Computed values

AlRhCoHf in F-43m, #216 / r2SCAN / electronic density of states at the Fermi level N(EF) 0.28 per eV per atom
Cu3AsS4 (010) with a SrF2 (111) overlayer / r²SCAN+rVV10 with HSE06 band edges / valence-band edge of SrF2 above that of Cu3AsS4 -4.13 eV / conduction-band edge of SrF2 above that of Cu3AsS4 3.97 eV
Ti3AlB4 in Pmmm / r2SCAN / colour parameter L* 76 / redness (a*) 2 / b* (CIELAB color) 3 / chroma in the CIE L*a*b* colour space 3
HgRa2F6 in Immm, #71 / r2SCAN / calculated Eg (direct) 3.59 eV / calculated SOC-corrected band gap 3.41 eV
SnNiLaSi in Cmcm, #63 / PBEsol / average volume per atom 20.2 Å³ per atom
MgCo3(P2O7)2 in P21/c / HSE06 / calculated Eg (direct) 4.36 eV
Au2TiMg in Fm-3m, #225 / r2SCAN / 3d-projected electron count per Ti site in the occupied bands 3.0 / occupied Ti 3d band centre relative to EF -1.87 eV / 5d-projected electron count per Au site in the occupied bands 9.7 / occupied Au 5d band centre relative to EF -5.20 eV
TiN (100)/PtGeSe (010) Schottky contact / r²SCAN+rVV10 with HSE06 band edges (remark: this method failed a lab check: a barrier's change between two metals on one substrate) / ΦBn 0.256 eV / ΦBp 0.641 eV